AgIrPr2 in P4/mmm, (001) slab by RPA, on RPBE's structures => adsorption energy ΔE_ads of H at the random-phase approximation (RPA) level -0.47 eV
V2CoGa in Immm by vdW-DF2 => V/N 13.4 Å3/atom
TaLi3O4 in C2/m, 300 K by DFT (r2SCAN) => median group velocity of heat-carrying phonons along the direction of lowest thermal conductivity 2.3 km s⁻¹, median heat-carrier lifetime in the least thermally conductive direction 3.9 ps
MgCu2Se2 in R-3m, conduction-band electrons by HSE06 + SOC => 600 K Seebeck coefficient when doped to 1e+18 carriers per cubic centimeter -310 uV/K, 600 K Seebeck coefficient when doped to 1e+19 carriers per cubic centimeter -136 uV/K
Mn2SeBr2 in R-3m by r2SCAN+rVV10 => mh* (ab plane) 0.84 m0, hole mass parallel to the c-axis 17 m0
Tl3Se2S in Immm by r2SCAN+rVV10 => colour parameter L* 76, CIELAB a* (+ red, − green) -5, CIELAB b* -4, chroma C* 6
C26H6F4N4S4 in P-1 by hybrid DFT (HSE06) => calculated E_gap 0.70 eV
rutile (TiO2), Ga_{Ti}–Ga_{Ti} pair by hybrid DFT (HSE06) (remark: sensitive to the host's soft mode; Ga_Ti–Ga_Ti can rearrange into a lower defect) => pairing energy (Ga_{Ti} (q = 0) + Ga_{Ti} (q = 0) -> (Ga_{Ti}-Ga_{Ti}) (q = 0), positive if bound) 0.29 eV, pairing energy (Ga_{Ti} (q = -1) + Ga_{Ti} (q = -1) -> (Ga_{Ti}-Ga_{Ti}) (q = -2), positive if bound) 0.14 eV
Sb2Si3O9 in P6_3/m, 300 K by r2SCAN+rVV10 => lattice thermal conductivity κL 2.5 W m-1 K-1, lattice contribution to thermal conductivity in the isotopically pure limit 2.6 W m-1 K-1, κ_lat (grain size 100 nm) 1.8 W m-1 K-1, lattice thermal diffusivity αL 1.2 mm²/s, CV 2.06 MJ/(m³ K), heat-capacity-weighted anharmonic phonon linewidth as a percentage of frequency 2.8
BaP3 in C2/m by r2SCAN+rVV10 => C44 33.0 GPa, C55 26.8 GPa, C66 26.7 GPa, C15 -10.0 GPa, C25 -6.9 GPa, C35 -0.2 GPa
Rb2TcCl2F4 in C2/m by DFT (r2SCAN) => magnitude of CQ(Tc) 31.0 MHz, highest NQR transition frequency for Tc 5.15 MHz, Cl-site Vzz 14.4 ×10²¹ V/m², Cl-site field-gradient asymmetry parameter 0.05, magnitude of CQ(Cl) 28.5 MHz, highest NQR transition frequency for Cl 14.2 MHz
I41md NbAs(001) on P63/mcm Y5Si3(10-10) by r2SCAN+rVV10 => minimum atom–atom distance between film and substrate 2.78 Å, contact potential across the interface 1.07 eV
C15H18Cl2O3 in P-1 by r2SCAN+rVV10 shifted to the HSE06 gap => direct optical absorption onset E_onset at 1 μm⁻¹ 5.20 eV, calculated onset energy in excess of the band gap Eg 0.03 eV, direct optical absorption onset E_onset at 10 μm⁻¹ 5.28 eV, direct optical absorption coefficient α at λ = 589 nm 0.00 per μm, ideal PCE at 0.5 μm absorber thickness (direct transitions only) 0.0 %
As4S3 in P6_3mc by r2SCAN+rVV10 => crystallographic density Dx 3.04 g cm⁻³, crystal binding energy relative to isolated atoms 3.14 eV per atom [expt.: As4S3 (dimorphite (II), Pnma): density 3.6 g/cm³ (synthetic)]
BeCuSe2 in I-42d, uniaxially strained by -1% along [110] by PBEsol+DMFT => largest lasting magnetic moment of any d shell in the paramagnetic regime 0.034 Bohr magnetons, instantaneous d-shell moment (maximum over sites) 0.454 Bohr magnetons, quasiparticle mass enhancement 1.017
Na3AsS3 in P2_13, As_{i} center by hybrid DFT (HSE06) => E(+1/0) - E_VBM 1.67 eV, E_CBM - E(+1/0) 1.77 eV, E(0/−1) - E_VBM 2.35 eV, E_CBM - E(0/−1) 1.09 eV